When Zn₄Se₃S (P-43m, no. 215) is calculated with GGA-PBE, the mean atomic volume is 23 A^3/atom.